[r2SCAN+U] BaMn2O4 [Pbcn, orthorhombic]: volume of the conventional unit cell = 399.0 Å³, number of formula units Z = 4, volume per atom = 14.25 Å³
[r2SCAN] Ta4SiC2 [Cmcm, orthorhombic]: volume of the conventional unit cell (Z = 4) = 375.8 Å³, volume per atom = 13.42 Å³
[r2SCAN+rVV10] AgMgGaTe3 [Cm, monoclinic]: volume of the conventional unit cell = 375.7 Å³, number of formula units Z = 2
[vdW-DF-cx] PtPdAl2 [Fm-3m, cubic]: volume of the conventional unit cell (16 atoms) = 229.5 Å³, volume per atom = 14.35 Å³
[SevenNet-l3i5+D3(BJ) (machine-learned potential)] Ba2LaNbO6 [C2/m]: volume of the conventional unit cell = 327.2 Å³, number of atoms in the cell = 20, volume per atom = 16.36 Å³
[PET-OMAD-S (machine-learned potential)] K2SrCdSb2 [P-4m2, tetragonal]: volume of the conventional unit cell = 213.2 Å³, number of atoms in the cell = 6
[MACE-MPA-0 (machine-learned potential)] ScAu2FeO4 [P-3m1, trigonal] (remark: not the ground state): volume of the conventional unit cell = 109.0 Å³, number of formula units Z = 1, volume per atom = 13.62 Å³
[rVV10] CsLu7Se11 [Cmce, orthorhombic]: volume of the conventional unit cell (Z = 8) = 4420 Å³
[HSE06] YCu2ScTeSe3 [P63mc]: volume of the conventional unit cell (Z = 2) = 380.5 Å³
[r2SCAN+rVV10] La4Ir2I3 [P-3m1, trigonal]: volume of the conventional unit cell = 298.0 Å³, number of atoms in the cell = 9, volume per atom = 33.11 Å³
[r2SCAN] YHf4N4 [I4/m]: volume of the conventional unit cell (18 atoms) = 242.5 Å³
[MACE-MPA-0 (machine-learned potential)] Mg4PbP2Bi2 [P4/mmm]: volume of the conventional unit cell = 258.1 Å³, number of atoms in the cell = 9, volume per atom = 28.67 Å³
[HSE06] RbAgS [P63/mmc, hexagonal]: volume of the conventional unit cell = 164.9 Å³, number of atoms in the cell = 6
[PBE] In2AlP2As [P3m1, trigonal]: volume of the conventional unit cell (6 atoms) = 152.6 Å³
[PET-OMat-S (machine-learned potential)] ZrNiCuAl [F-43m, cubic]: volume of the conventional unit cell = 234.5 Å³, number of atoms in the cell = 16
[PET-MAD-S 1.6 (machine-learned potential)] β-molybdenum monoboride: volume of the conventional unit cell = 82.52 Å³, number of atoms in the cell = 8
[r2SCAN] AuBiO2 [C2/m, monoclinic]: volume of the conventional unit cell (Z = 4) = 290.2 Å³
[PET-OMAD-S (machine-learned potential)] niobium monophosphide (NbP) [I41md, tetragonal]: volume of the conventional unit cell = 124.6 Å³, number of atoms in the cell = 8
[MACE-MPA-0+D3(BJ) (machine-learned potential)] Zn3Te2S [Cmc21]: volume of the conventional unit cell (24 atoms) = 601.5 Å³, volume per atom = 25.06 Å³
[r2SCAN] Cs2Rb2KCuAs2 [R-3m, rhombohedral]: volume of the conventional unit cell (hexagonal axes) = 863.2 Å³, number of atoms in the cell = 24
[r2SCAN] Pt5P5HS5Cl2 [Cc]: volume of the conventional unit cell = 1489 Å³, number of atoms in the cell = 72
[SCAN+rVV10] Na4KH5 [R-3m]: volume of the conventional unit cell (hexagonal axes) = 447.6 Å³, number of formula units Z = 3
[MACE-MPA-0 (machine-learned potential)] Sr2TiTaO6 [I4/m, tetragonal]: volume of the conventional unit cell (20 atoms) = 257.1 Å³
[r2SCAN] Pd2Pt5Bi [Pbam]: volume of the conventional unit cell = 260.2 Å³, number of atoms in the cell = 16